Simulation summary

When trigonal intermetallic Ag₃Zn₇Al [P3m1, trigonal] is calculated with r²SCAN, the mean Bader atomic volume of silver is 19.1 Å³, the mean Bader atomic volume of zinc is 15.3 Å³ and the mean Bader atomic volume of aluminum is 11.7 Å³.

We ran HSE06 on Si on C's site next to Ti on Si's site in 4H-SiC [P63mc] and found that its metastable trap level Et − Ev (3+/2+) is 0.43 eV, its metastable trap depth Ec − Et (3+/2+) is 2.71 eV, its metastable trap level Et − Ev (2+/1+) is 0.12 eV and its metastable trap depth Ec − Et (2+/1+) is 3.02 eV.